Computed values

Formula  Symmetry  Case  Method  Result
TaMo2B2  P4/mbm  -  Eliashberg theory (on r2SCAN's linear response, with PBEsol's spin-orbit correction)  γ (r2SCAN, with SOC correction if any) 9.53 mJ/(mol K²); Tc (anisotropic Eliashberg, r2SCAN, any SOC correction included) 9.9 K; electron-phonon mass enhancement parameter λ 0.78; superconducting Tc within the isotropic approximation to Eliashberg theory 9.2 K; superconducting gap variation across the Fermi surface (r2SCAN, SOC-corrected where applicable) 46 %; clean-limit London penetration depth 57 nm
MoNiB2  Pnma  -  r2SCAN with the coupling to phonons  γ (r2SCAN, with SOC correction if any) 2.48 mJ/(mol K²)
Tc2Si  Pnma  spin-orbit: if heavy  r2SCAN with the coupling to phonons  γ (r2SCAN, with SOC correction if any) 9.46 mJ/(mol K²)
Nb8Os  I4/mmm  -  Eliashberg theory (on r2SCAN's linear response, with PBEsol's spin-orbit correction)  γ (r2SCAN, with SOC correction if any) 29.89 mJ/(mol K²); Tc (anisotropic Eliashberg, r2SCAN, any SOC correction included) 3.4 K; electron-phonon mass enhancement parameter λ 0.62; isotropic Eliashberg Tc (r2SCAN, SOC-corrected where applicable) 3.3 K; superconducting gap variation across the Fermi surface (r2SCAN, SOC-corrected where applicable) 39 %; r2SCAN London penetration depth λL in the clean limit, including any SOC correction 41 nm
La3Rh9SiB5  P-62m  spin-orbit: if heavy  r2SCAN with the coupling to phonons  γ (r2SCAN, with SOC correction if any) 26.52 mJ/(mol K²)